{"compound": "Cl2PScZr", "space_group": "P3m1", "method": "r²SCAN+rVV10", "unit cell volume [Å³]": 106.0, "number of atoms in the cell": 5}
{"compound": "lithium zirconium selenide LiZrSe2", "space_group": "P-3m1", "method": "optB88-vdW", "volume of the unit cell [Å³]": 80.79, "number of atoms in the cell": 4, "volume per atom [Å³]": 20.20}
{"compound": "Pt-Cu-Au compound Pt3CuAu5", "space_group": "P31m", "method": "DFT (r2SCAN)", "conventional cell volume (9 atoms) [Å³]": 144.8}
{"compound": "calcium lead oxide Ca2PbO4", "space_group": "Pbam", "method": "DFT (r2SCAN)", "unit cell volume (Z = 2) [Å³]": 194.7, "volume per atom [Å³]": 13.91}
{"compound": "barium zirconium titanium oxide Ba4ZrTi3O12", "space_group": "P4mm", "method": "DFT (r2SCAN)", "unit-cell volume [Å³]": 270.2, "number of formula units Z": 1}
{"compound": "sodium silver zinc fluoride Na2AgZnF8", "space_group": "P-1", "method": "DFT (r2SCAN)", "unit cell volume (12 atoms) [Å³]": 162.4}
{"compound": "C4Si3Sn", "space_group": "P3m1", "method": "LAK", "unit-cell volume [Å³]": 94.98, "number of formula units Z": 1}
{"compound": "barium lutetium arsenide BaLu2As2", "space_group": "I4/mmm", "method": "DFT (r2SCAN)", "unit-cell volume (10 atoms) [Å³]": 291.8}
{"compound": "Hf-Zr-Ti-Sn compound Hf4ZrTiSn2", "space_group": "I4/mmm", "method": "PET-OMat-S (machine-learned potential)", "volume of the conventional unit cell (16 atoms) [Å³]": 341.0, "volume per atom [Å³]": 21.31}
{"compound": "potassium bismuth zirconium oxide KBiZr2O6", "space_group": "P4mm", "method": "DFT (PBEsol)", "unit-cell volume [Å³]": 144.3, "number of atoms in the cell": 10, "volume per atom [Å³]": 14.43}
{"compound": "yttrium niobium silicide YNbSi2", "space_group": "Pmn21", "method": "PET-MAD-S 1.6 (machine-learned potential)", "unit cell volume [Å³]": 144.4, "number of formula units Z": 2}
{"compound": "Sr4PbTe5", "space_group": "I4/mmm", "method": "DFT (PBEsol)", "cell volume (Z = 2) [Å³]": 711.5, "volume per atom [Å³]": 35.58}
{"compound": "tantalum niobium molybdenum carbide TaNb3Mo2C3", "space_group": "P3m1", "method": "DFT (PBEsol)", "conventional cell volume [Å³]": 119.2, "number of atoms in the cell": 9}
{"compound": "Cl2MoO", "space_group": "C2/m", "method": "BLYP", "remark": "it relaxed far from the starting structure", "cell volume [Å³]": 560.3, "number of atoms in the cell": 16}
{"compound": "indium aluminum oxide InAlO3", "space_group": "P63/mmc", "method": "SevenNet-0 (machine-learned potential)", "unit cell volume (10 atoms) [Å³]": 112.6}
{"compound": "L12 In3Sc", "method": "PW91", "volume of the unit cell [Å³]": 93.71, "number of formula units Z": 1}